DFT results

Within r2SCAN+rVV10, spinel MnFe₂O₄ is found to have a magnetic moment of 5.00 μB/formula unit.
Within DFT (r2SCAN), Sm₂ScV₃O₁₂ (space group I4₁/amd, No. 141) (remark: 4f moments left out) is found to have a total magnetic moment per formula unit of 0.00 μB.
Within DFT (LDA), TaCo₃ (space group Pmmn, No. 59) (remark: another spin order may be lower) is found to have a magnetic moment of 2.16 μB per formula unit.
Within hybrid DFT (HSE06), chalcopyrite LiInTe2 (space group I-42d) is found to have a total spin moment of 0.00 μB/formula unit.
Within r2SCAN+rVV10, berlinite (AlPO₄) is found to have a total magnetic moment per formula unit of 0.00 μB.
BaPb₂O₃ (space group Cm, No. 8) was studied in rev-vdW-DF2, where its magnetic moment equals 0.00 μB per formula unit.
Within DFT (r2SCAN), HoTlSe₂ (space group R3̄m, No. 166) (remark: other calculations of this phase find no net moment) is found to have a magnetic moment of 4.00 μB/formula unit.
MnO (space group P4/nmm, No. 129) was studied in DFT (r2SCAN), where its magnetic moment equals 0.00 μB per formula unit.
microcline KAlSi₃O₈ was studied in DFT (r2SCAN), where its total spin moment per formula unit equals 0.00 μB.
ThPtSn (space group F-43m) was studied in DFT (r2SCAN), where its magnetic moment equals 0.00 μB/formula unit.
Within r2SCAN+U, LiCo₁₅(TeO₃)₈F₁₆ (space group P1, No. 1) (remark: the magnetic order is undecided) is found to have a net moment of 2.00 μB per formula unit.
Within DFT (r2SCAN), Ca2HfMnO6 (space group Fm-3m) is found to have a total spin moment of 0.00 μB/formula unit.